| Formula | Space group | Theory | Result |
|---|---|---|---|
| tetragonal intermetallic CuW8 | I4/mmm | SG4 | volume of the unit cell 277.2 Å³; number of formula units Z 2 |
| Au2PbSnO4 | P-3m1 | WC | conventional cell volume (8 atoms) 136.2 Å³; volume per atom 17.03 Å³ |
| orthorhombic intermetallic Ti6CoZn5 | Immm | r2SCAN meta-GGA | unit cell volume 360.2 Å³; number of formula units Z 2; volume per atom 15.01 Å³ |
| orthorhombic calcium hafnium fluoride (CaHfF6) | Cmcm | r2SCAN meta-GGA | cell volume V 678.7 Å³; number of formula units Z 4 |